## NaOs₂F₁₁ (sodium osmium fluoride) [I4/mcm]
r2SCAN results
energy above the convex hull: 23 meV atom⁻¹
cohesive energy of the solid: 4.08 eV/atom
density: 4.82 g/cc
ΔE_f with SOC: -2.154 eV/atom